Simulation summary

Formula, Space group, Case, Method, Remark, Result
bixbyite diindium trioxide, Ia-3, W dopant on an In site neighboring interstitial O, r²SCAN, -, (3+/+) charge transition level above the VBM 0.28 eV
aluminium tetraoxycarbide, Cmc21, interstitial C, HSE06, -, (-/2-) charge transition level above the VBM 4.68 eV; (-/2-) charge transition level below the CBM 0.51 eV
RbSn2(PO4)3, R-3, "Cl on O's site, site 18f at 0.09 0.86 0.7", r²SCAN with HSE06 band edges, -, (+/-) charge transition level above the VBM 4.56 eV; (+/-) charge transition level below the CBM 1.14 eV
wurtzite beryllium monoxide, -, B dopant on a Be site, r²SCAN, -, (+/-) charge transition level above the VBM 6.63 eV; (-/3-) charge transition level above the VBM 7.63 eV
ScVO4, Cmcm, Sc vacancy, HSE06, further charges may be stable, (2+/+) charge transition level above the VBM 0.96 eV; (2+/+) charge transition level below the CBM 3.67 eV; (+/0) charge transition level above the VBM 1.37 eV; (+/0) charge transition level below the CBM 3.26 eV; (0/-) charge transition level above the VBM 1.38 eV; (0/-) charge transition level below the CBM 3.25 eV
Ag2ScInO4, P-3m1, "O-site vacancy, 2d site at (1/3, 2/3, 0.08)", DD-RSH-CAM, further charges may be stable, (2+/+) charge transition level above the VBM 1.32 eV; (2+/+) charge transition level below the CBM 1.59 eV; (+/0) charge transition level above the VBM 2.12 eV; (+/0) charge transition level below the CBM 0.80 eV
Ba7Zr(BO3)6, R-3, "O vacancy, site 18f at 0.04 0.87 0.17", DD-RSH-CAM, -, (-/2-) charge transition level above the VBM 7.32 eV
CaAgSb, Pnma, Sn dopant on a Sb site, HSE06, -, (0/-) charge transition level above the VBM 0.00 eV; (0/-) charge transition level below the CBM 0.42 eV
Cu2HgSiTe3Se, Cm, La dopant on a Hg site, DD-RSH-CAM, -, (+/0) charge transition level above the VBM 0.89 eV; (+/0) charge transition level below the CBM 0.00 eV
ordered Ca3SbAs0.5P0.5, P21/c, O dopant on a Sb site, HSE06, -, (+/0) charge transition level above the VBM 1.27 eV; (+/0) charge transition level below the CBM 0.43 eV; (0/-) charge transition level above the VBM 1.68 eV; (0/-) charge transition level below the CBM 0.01 eV
2H-moly disulfide, -, F dopant on a S site neighboring a N dopant on a S site, HSE06, -, (0/-) charge transition level above the VBM 1.11 eV; (0/-) charge transition level below the CBM 0.32 eV
In3AsSe3, Cm, "Cl dopant on a Se site, 2a (0.18, 0, 0.09)", HSE06, -, (+/0) charge transition level above the VBM 0.89 eV; (+/0) charge transition level below the CBM 0.01 eV